First-principles data

crystal & space group & system & theory & result & expt. \\
\hline
Y$_{2}$CuZn & P4/mmm & - & DFT-r2SCAN & energy above the convex hull 13 meV/atom; cohesive energy E$_{c}$ 3.70 eV per atom; DOS at the Fermi level 0.70 per eV per atom; γ$_{bare}$ 6.64 mJ/(mol K²); crystal density 5.87 g cm⁻³ & - \\
Cu$_{2}$Si & I4$_{1}$/amd & - & DFT-r2SCAN & energy above the convex hull 105 meV/atom; cohesive energy E$_{c}$ 4.11 eV per atom; DOS at the Fermi level 0.25 per eV per atom; γ$_{bare}$ 1.77 mJ/(mol K²); crystal density 7.22 g cm⁻³ & - \\
GdY$_{15}$O$_{24}$ & C2 & - & DFT-r2SCAN & C$_{v}$(50 K) 96 J/(mol K); C$_{v}$(100 K) 316 J/(mol K); C$_{v}$(200 K) 652 J/(mol K); C$_{v}$(298 K) 808 J/(mol K); C$_{v}$(600 K) 944 J/(mol K); C$_{v}$(1000 K) 976 J/(mol K) & - \\
Mg3Ag4In & P4/mmm & - & DFT-r2SCAN & energy above the convex hull 1 meV/atom; cohesive energy E$_{c}$ 2.56 eV per atom; DOS at the Fermi level 0.23 per eV per atom; γ$_{bare}$ 4.40 mJ/(mol K²); crystal density 7.00 g cm⁻³ & - \\
Hf$_{2}$GeSb$_{3}$ & P-4m2 & - & r2SCAN, quasi-harmonic to first order, at constant pressure, with the electrons' part, if any & r2SCAN isobaric heat capacity at 300 K 148.8 J/(mol K) & - \\
SrNiUS$_{4}$ & P2$_{1}$/m & - & DFT-r2SCAN & energy above the convex hull 87 meV/atom; cohesive energy E$_{c}$ 4.95 eV per atom; DOS at the Fermi level 0.56 per eV per atom; γ$_{bare}$ 9.17 mJ/(mol K²); crystal density 5.75 g cm⁻³; ΔE$_{f}$ with SOC -1.560 eV per atom & - \\
Pt2O3 & Cmmm & - & DFT-r2SCAN & energy above the convex hull 124 meV/atom; cohesive energy E$_{c}$ 4.44 eV per atom; DOS at the Fermi level 0.34 per eV per atom; γ$_{bare}$ 3.95 mJ/(mol K²); crystal density 12.34 g cm⁻³; ΔE$_{f}$ with SOC -0.477 eV per atom & - \\
B2 MnRh & - & - & DFT-r2SCAN & energy above the convex hull 0.0 meV/atom; cohesive energy E$_{c}$ 4.75 eV per atom; DOS at the Fermi level 0.81 per eV per atom; γ$_{bare}$ 3.82 mJ/(mol K²); crystal density 9.38 g cm⁻³ & - \\
AgCO$_{3}$ & C2/c & - & DFT-r2SCAN & 50 K vibrational entropy 11.0 J/(mol K); 100 K vibrational entropy 33.0 J/(mol K); 200 K vibrational entropy 72.0 J/(mol K); 298 K vibrational entropy 101.5 J/(mol K); 600 K vibrational entropy 167.0 J/(mol K); 1000 K vibrational entropy 223.5 J/(mol K) & - \\
Pd$_{5}$Au$_{6}$Sn & Immm & - & DFT-r2SCAN & energy above the convex hull 60 meV/atom; cohesive energy E$_{c}$ 3.86 eV per atom; DOS at the Fermi level 0.36 per eV per atom; γ$_{bare}$ 10.1 mJ/(mol K²); crystal density 15.22 g cm⁻³; ΔE$_{f}$ with SOC -0.174 eV per atom & - \\
Zr5CoPt2 & Pbam & - & DFT-r2SCAN & energy above the convex hull 62 meV/atom; cohesive energy E$_{c}$ 6.20 eV per atom; DOS at the Fermi level 0.85 per eV per atom; γ$_{bare}$ 16.00 mJ/(mol K²); crystal density 9.50 g cm⁻³; ΔE$_{f}$ with SOC -0.642 eV per atom & - \\
Hf$_{4}$Co$_{4}$Ge$_{7}$ & I4/mmm & - & DFT-r2SCAN & energy above the convex hull 16 meV/atom; cohesive energy E$_{c}$ 5.26 eV per atom; DOS at the Fermi level 0.46 per eV per atom; γ$_{bare}$ 16.2 mJ/(mol K²); crystal density 10.94 g cm⁻³; ΔE$_{f}$ with SOC -0.488 eV per atom & - \\
YRhAl$_{3}$ & Pnma & - & DFT-r2SCAN & energy above the convex hull 70 meV/atom; cohesive energy E$_{c}$ 4.86 eV per atom; DOS at the Fermi level 0.43 per eV per atom; γ$_{bare}$ 5.05 mJ/(mol K²); crystal density 4.87 g cm⁻³ & - \\
La2FeGa10 & I4/mmm & - & DFT-r2SCAN & energy above the convex hull 0.0 meV/atom; cohesive energy E$_{c}$ 3.61 eV per atom; DOS at the Fermi level 0.24 per eV per atom; γ$_{bare}$ 7.3 mJ/(mol K²); crystal density 6.83 g cm⁻³ & - \\
ScMgB$_{4}$ & P6/mmm & - & DFT-r2SCAN & energy above the convex hull 6 meV/atom; cohesive energy E$_{c}$ 5.62 eV per atom; DOS at the Fermi level 0.15 per eV per atom; γ$_{bare}$ 2.16 mJ/(mol K²); crystal density 3.17 g cm⁻³ & - \\
Sr$_{2}$NiTaO$_{6}$ & I4/m & - & r2SCAN+U & energy above the convex hull 31 meV/atom; DOS at the Fermi level 0.04 per eV per atom; γ$_{bare}$ 1.0 mJ/(mol K²); crystal density 7.03 g cm⁻³; ΔE$_{f}$ with SOC -2.792 eV per atom & - \\
FeNi$_{2}$HgN & P4/mmm & lattice parameters set to FeNi$_{2}$ZnN values & PBEsol+DMFT & γ 44.265 mJ/(mol K²) & - \\
In & I41/acd & - & DFT-r2SCAN & cohesive energy E$_{c}$ 2.37 eV per atom; DOS at the Fermi level 0.45 per eV per atom; γ$_{bare}$ 1.05 mJ/(mol K²); crystal density 6.99 g cm⁻³ & In (I4/mmm): cohesive energy 243.3 kJ/mol (standard enthalpy of atomisation), Sommerfeld coefficient 1.672 mJ/(mol K²), density 7.362 g/cm³ (293 K) \\
Cs$_{3}$Ag$_{2}$AcF$_{9}$ & P-3m1 & - & DFT-r2SCAN & energy above the convex hull 72 meV/atom; cohesive energy E$_{c}$ 4.06 eV per atom; DOS at the Fermi level 0.22 per eV per atom; γ$_{bare}$ 7.8 mJ/(mol K²); crystal density 5.49 g cm⁻³; ΔE$_{f}$ with SOC -2.781 eV per atom & - \\
Ti4Co7Si6 & Im-3m & temperature: 300 & PET-MAD, anharmonic (SCPH), at 300 K, on a structure that the potential relaxed and DFT didn't & mean atomic volume at 300 K by SCPH with a machine-learned force field (MLFF) 12.19 Å^3/atom; vibrational entropy at 300 K from SCPH with a machine-learning potential 386 J/(mol K) & - \\
CuPdNi$_{2}$ & P2/m & - & PBEsol+DMFT & γ 69.16 mJ/(mol K²) & - \\
ScMgAu$_{2}$Ga$_{2}$ & P-3m1 & - & DFT-r2SCAN & energy above the convex hull 2 meV/atom; cohesive energy E$_{c}$ 3.67 eV per atom; DOS at the Fermi level 0.36 per eV per atom; γ$_{bare}$ 5.10 mJ/(mol K²); crystal density 9.30 g cm⁻³; ΔE$_{f}$ with SOC -0.648 eV per atom & - \\
Hf3Fe2Co7 & R-3m & - & DFT-r2SCAN & energy above the convex hull 89 meV/atom; cohesive energy E$_{c}$ 5.33 eV per atom; DOS at the Fermi level 0.99 per eV per atom; γ$_{bare}$ 28.1 mJ/(mol K²); crystal density 11.04 g cm⁻³; ΔE$_{f}$ with SOC -0.205 eV per atom & - \\
rhombohedral β-CuCNS & - & - & DFT-PBEsol & S(298.15 K) 101.64 J/(mol K) & - \\